First-principles data

compound	space group	functional	remark	Pugh's ductility index (B/G)	longitudinal elastic wave velocity (v$_l$) [km s⁻¹]	v$_t$ [km s⁻¹]	Debye velocity [km s⁻¹]	θ$_D$ [K]	minimum lattice thermal conductivity [W/m-K]
Ga1 P2 S3 Y6	C2/m	DFT-r2SCAN	metallic, and in good metals electrons carry most of the heat	1.51	5.83	3.46	3.83	403	0.89
Eu2 O2 Te1	I4/mmm	DFT-r2SCAN	metallic, and in good metals electrons carry most of the heat	2.37	3.41	1.77	1.98	213	0.51
Al1 Ga5 La2	Amm2	DFT-r2SCAN	metallic, and in good metals electrons carry most of the heat	1.55	4.54	2.67	2.96	316	0.71
BaPd6In4	P-6m2	DFT-r2SCAN	metallic, and in good metals electrons carry most of the heat	4.77	3.73	1.51	1.71	187	0.51
B1 Mg8 Ni4	Fd-3m	DFT-r2SCAN	metallic, and in good metals electrons carry most of the heat	1.86	6.01	3.36	3.75	442	1.1
In2 N1 Ti6	P-3m1	DFT-r2SCAN	metallic, and in good metals electrons carry most of the heat	1.82	5.87	3.30	3.67	431	1.1
La4Bi2PN2	C2/m	r²SCAN+rVV10	metallic, and in good metals electrons carry most of the heat	1.95	3.17	1.75	1.95	187	0.39
Ca1 Sr4 Zn1	P4/mmm	DFT-r2SCAN	metallic, and in good metals electrons carry most of the heat	1.70	3.15	1.81	2.01	169	0.30
Cs2 F6 Ti1	Fm-3m	DFT-r2SCAN	-	2.73	2.59	1.29	1.44	157	0.38
Ca2 Mo1 O6 Zr1	P-1	r²SCAN+U	-	2.10	7.68	4.15	4.63	592	1.6
Sr2PrSbO6	P21/c	DFT-r2SCAN	-	2.07	6.10	3.30	3.69	445	1.2
Ba6AsP3	R3	r²SCAN+rVV10	-	3.23	3.23	1.51	1.70	147	0.29